First-principles data

Q: What does PET-OMat-S (machine-learned potential) give for Ag3Cu3Sn2 (space group Amm2, no. 38)?
A: The conventional cell volume is 274.6 Å³ and the number of atoms in the cell is 16.

Q: What does r²SCAN+D3(BJ) give for Zr2Si (dizirconium silicide) (space group I4/mmm, no. 139)?
A: The conventional cell volume (12 atoms) is 230.2 Å³ and the volume per atom is 19.19 Å³.

Task: estimate the PET-OMat-S (machine-learned potential) result for InAl3SbAs3 (space group P3m1, no. 156).
Answer: conventional cell volume 212.7 Å³, number of formula units Z 1 and volume per atom 26.59 Å³

Task: estimate the r2SCAN meta-GGA result for MoMn7As2 (space group P4mm, no. 99).
Answer: conventional cell volume (10 atoms) 140.7 Å³

Q: What does MACE-MPA-0+D3(BJ) (machine-learned potential) give for spinel manganese gallate?
A: The conventional cell volume is 622.4 Å³, the number of atoms in the cell is 56 and the volume per atom is 11.11 Å³.

Q: What does r2SCAN meta-GGA give for Li24AgNb7O32 (space group R3m, no. 160)?
A: The conventional cell volume (hexagonal axes, Z = 3) is 1776 Å³.

Q: What does PET-OMat-S (machine-learned potential) give for Na2MnN2 (space group P-3m1, no. 164)?
A: The conventional cell volume (Z = 1) is 68.24 Å³.

Task: estimate the r²SCAN+U result for NiCr(PO4)2 (space group P1, no. 1).
Answer: conventional cell volume 415.1 Å³, number of atoms in the cell 36 and volume per atom 11.53 Å³

Q: What does r2SCAN meta-GGA give for Zr6GaC4 (space group Cmcm, no. 63)?
A: The conventional cell volume is 670.6 Å³, the number of atoms in the cell is 44 and the volume per atom is 15.24 Å³.

Task: estimate the AM05 result for hcp Y (space group P63/mmc).
Answer: conventional cell volume (2 atoms) 63.02 Å³ and volume per atom 31.51 Å³

Task: estimate the r2SCAN meta-GGA result for V2MoGe (space group Ama2, no. 40).
Answer: conventional cell volume 221.8 Å³, number of formula units Z 4 and volume per atom 13.86 Å³

Q: What does AM05 give for Bi (bismuth) (space group P63/mmc, no. 194)?
A: The conventional cell volume (2 atoms) is 60.42 Å³.

Task: estimate the r2SCAN meta-GGA result for TbNi9In2 (space group P4/mbm, no. 127).
Answer: conventional cell volume 320.9 Å³ and number of formula units Z 2

Q: What does r2SCAN meta-GGA give for Li5Ba2As3 (space group Cmc21)?
A: The conventional cell volume (Z = 4) is 950.8 Å³.

Q: What does r²SCAN+rVV10 give for Cs2CdSnTe4 (space group I-42m, no. 121)?
A: The conventional cell volume (16 atoms) is 621.0 Å³ and the volume per atom is 38.81 Å³.

Q: What does MS1 give for AuRhTe2 (space group R-3m, no. 166)?
A: The conventional cell volume (hexagonal axes) is 319.7 Å³ and the number of atoms in the cell is 12.

Q: What does vdW-DF-C09 give for SrInSn (space group P63/mmc, no. 194)?
A: The conventional cell volume (Z = 4) is 367.4 Å³.

Task: estimate the r2SCAN meta-GGA result for MgPtAs (space group F-43m, no. 216).
Answer: conventional cell volume (12 atoms) 222.5 Å³

Q: What does rMS-RPBEl give for BiAgSeS (space group P3m1, no. 156)?
A: The conventional cell volume is 317.5 Å³ and the number of atoms in the cell is 12.

Task: estimate the DFT (PBEsol) result for CaPbTe2 (space group P4/mmm).
Answer: conventional cell volume (4 atoms) 130.2 Å³

Task: estimate the r2SCAN meta-GGA result for Ba2Pd (space group Pnma, no. 62).
Answer: conventional cell volume 455.5 Å³ and number of atoms in the cell 12

Q: What does DFT (PBEsol) give for AlCoAg14 (space group Cmmm)?
A: The conventional cell volume (Z = 2) is 518.1 Å³.

Q: What does DFT (PBEsol) give for MgTe (magnesium telluride) (space group F-43m, no. 216)?
A: The conventional cell volume is 267.2 Å³ and the number of formula units Z is 4.

Task: estimate the PET-OMat-S+D3(BJ) (machine-learned potential) result for LiCuHfBr6 (space group R3, no. 146).
Answer: conventional cell volume (hexagonal axes, 27 atoms) 708.5 Å³